First-principles data

We ran r²SCAN on RuMn3Nb2 in C2/m and found that its total magnetic moment is 0.00 μB per formula unit.

When elpasolite BiKCs2F6 is calculated with r2SCAN+rVV10, the total magnetic moment is 0.00 μB per formula unit.